Q: What does r2SCAN+U give for bismuth manganite in Pc?
A: The density is 8.37 g/cm^3, the energy relative to competing phases is 30 meV per atom and the D(E_F) is 0.06 per eV per atom.
Experimentally, BiMnO3 (perovskite) has a density of 8.43 g/cm³ (from unit-cell volume).

Q: What does r2SCAN+U give for YCu₄Co₃O₁₂ in Im-3?
A: The density is 6.22 g/cm^3.

Task: estimate the DFT-r2SCAN result for Na₂TcPb in R3m.
Answer: density 5.74 g/cm^3, energy relative to competing phases 48 meV per atom, E_coh 2.94 eV per atom and D(E_F) 0.52 per eV per atom

Task: estimate the DFT-r2SCAN result for Cu2NbO3 in Pc.
Answer: density 6.38 g/cm^3, energy relative to competing phases 36 meV per atom, E_coh 5.57 eV per atom and D(E_F) 0.16 per eV per atom

Q: What does r2SCANh give for Be₁₁NiSe₁₂ in Fdd2?
A: The density is 4.81 g/cm^3 and the energy relative to competing phases is 514 meV per atom.

Q: What does r2SCAN+rVV10 give for glassy Te₆₈Si₂₅Sb₇ (remark: a learned potential made the glass)?
A: The density is 4.720 g/cm^3, the Young's modulus E is 16.989 GPa, the average CN is 2.623, the mean bond distance is 2.613 Å and the E_form is 0.022 eV per atom.

Q: What does DFT-r2SCAN give for Se2S in C2?
A: The density is 3.67 g/cm^3, the energy relative to competing phases is 36 meV per atom and the E_coh is 2.63 eV per atom.

Q: What does r2SCAN+U give for Co₂TeO₆ in P4₂/mnm?
A: The density is 6.57 g/cm^3.

Q: What does a learned potential give for glassy S₃₅.₂As₂₉Ge₁₈Ga₉Te₈.₈?
A: The density is 3.978 g/cm^3, the atomic number density is 37.670 atoms/nm³ and the mean coordination number (MCN) is 2.902.

Task: estimate the r2SCAN+rVV10 result for Sr₂SeI₂ in R-3m.
Answer: density 4.38 g/cm^3, energy relative to competing phases 23 meV per atom and E_coh 4.00 eV per atom

Task: estimate the DFT-r2SCAN result for Fe₇Ga in P4/mmm.
Answer: density 8.05 g/cm^3, energy relative to competing phases 5 meV per atom, E_coh 4.50 eV per atom and D(E_F) 0.54 per eV per atom

Q: What does DFT-r2SCAN give for Hf₃N in P2/m?
A: The density is 13.41 g/cm^3, the E_coh is 6.92 eV per atom and the D(E_F) is 0.501 per eV per atom.

Q: What does DFT-r2SCAN give for arsenopyrite-type RuSbTe?
A: The density is 8.70 g/cm^3, the energy relative to competing phases is 18 meV per atom and the E_coh is 4.06 eV per atom.
Experiment gives it a density of 8.87 g/cm³ (arsenopyrite type, 298 K, X-ray density).

Task: estimate the DFT-r2SCAN result for BaPt2Sb2 in P4/nmm.
Answer: density 10.5 g/cm^3

Task: estimate the DFT-r2SCAN result for Pd₅B in P2₁/c.
Answer: density 10.84 g/cm^3, energy relative to competing phases -3 meV per atom, E_coh 4.66 eV per atom and D(E_F) 0.31 per eV per atom

Task: estimate the DFT-HSE06 result for Pb₄GeTe₅ in Immm.
Answer: density 7.747 g/cm^3, nearest-neighbor distance averaged over all atoms 3.158 Å, lattice parameter a 4.517 Å, length of lattice vector b 6.422 Å, lattice parameter c 22.75 Å and mean distance between the germanium site and the 6 closest atoms 3.099 Å

Q: What does DFT-r2SCAN give for Lu₃Sc₄MgIr₈ in Pmmm?
A: The density is 13.79 g/cm^3, the energy relative to competing phases is 11 meV per atom, the E_coh is 6.48 eV per atom and the D(E_F) is 0.18 per eV per atom.

Task: estimate the r2SCAN+rVV10 result for amorphous Al76Si24 oxide (remark: a learned potential made the glass).
Answer: density 3.000 g/cm^3, Young's modulus E 140.711 GPa, avg. CN of cations 4.527, mean bond distance 1.780 Å and E_form -3.141 eV per atom

Q: What does r2SCAN+rVV10 give for Ni₂TiTe₃ in P2₁/m?
A: The density is 6.72 g/cm^3.

Task: estimate the DFT-PBEsol result for Zr6FeAl2 in P-62m.
Answer: density 6.22 g/cm^3, energy relative to competing phases 11 meV per atom and D(E_F) 1.21 per eV per atom

Q: What does r2SCAN+rVV10 give for glassy ZrO₂-HfO₂-La₂O₃ (molar ratio 52.1:43.8:4.2) (remark: a learned potential made the glass)?
A: The density is 7.22 g/cm^3.

Q: What does DFT-r2SCAN give for β-rubidium carbonate (remark: elastically unstable)?
A: The density is 3.45 g/cm^3.
In experiments on Rb2CO3 (P21/c), the density is 3.47 g/cm³.

Task: estimate the r2SCAN+rVV10 result for CdBi2 in Pa-3.
Answer: density 9.49 g/cm^3, energy relative to competing phases 150 meV per atom, E_coh 1.99 eV per atom and D(E_F) 0.44 per eV per atom

Q: What does DFT-r2SCAN give for Cu₃Au₃Ga₂Al in P-62m?
A: The density is 11.89 g/cm^3, the E_coh is 3.57 eV per atom and the D(E_F) is 0.296 per eV per atom.

Task: estimate the DFT-r2SCAN result for Y₃Ni₄Ga₄ in Immm.
Answer: density 6.73 g/cm^3, energy relative to competing phases 44 meV per atom, E_coh 4.45 eV per atom and D(E_F) 0.60 per eV per atom

Q: What does a learned potential give for glassy SiO₂-SrO-Al₂O₃ (molar ratio 60.8:36.1:3.1)?
A: The density is 3.175 g/cm^3, the atomic number density is 66.991 atoms/nm³ and the cation coordination number (average) is 5.016.

Task: estimate the r2SCAN+rVV10 result for BAl3N3Sb in P3m1.
Answer: density 3.945 g/cm^3, nearest-neighbor distance averaged over all atoms 1.869 Å, lattice parameter a 3.099 Å, lattice parameter c 12.94 Å and first-shell ⟨d⟩ at the B site 1.440 Å

Q: What does DFT-r2SCAN give for WCuPtNi in I-4m2?
A: The density is 15.79 g/cm^3, the nearest-neighbor distance averaged over all atoms is 2.594 Å, the lattice parameter a is 3.669 Å, the lattice parameter c is 7.835 Å and the mean distance between the copper site and the 12 closest atoms is 2.654 Å.

Q: What does DFT-r2SCAN give for Fe₈NH in P4/mmm?
A: The density is 7.44 g/cm^3, the energy relative to competing phases is 53 meV per atom, the E_coh is 4.47 eV per atom and the D(E_F) is 0.34 per eV per atom.

Q: What does r2SCAN+rVV10 give for amorphous Ta60Al24Ge16 oxide (remark: a learned potential made the glass)?
A: The density is 6.34 g/cm^3.

Task: estimate the DFT-r2SCAN result for GaSi₃C₃N in Cm.
Answer: density 4.04 g/cm^3 and E_coh 5.92 eV per atom

Q: What does r2SCAN+rVV10 give for glassy Si₀.₈₄Zr₀.₁₆O₀.₃N₁.₁₃ (remark: a learned potential made the glass)?
A: The density is 3.407 g/cm^3, the Young's modulus E is 196.013 GPa, the avg. CN of cations is 4.289, the mean bond distance is 1.825 Å and the E_form is -1.516 eV per atom.